Crystal, Symmetry, Functional, Remark, Magnetic moment [μB per formula unit]
KLuO2, "R-3m, No. 166", r2SCAN+rVV10, -, 0.00
O32Rh16Sr5, "P2/m, No. 10", r²SCAN, the magnetic order is undecided, 4.15
AlFe2Ga3O8, "R-3m, No. 166", LDA, not the ground state, 8.01
CaCoF6, R-3, r2SCAN+U+rVV10, the magnetic order is undecided, 1.00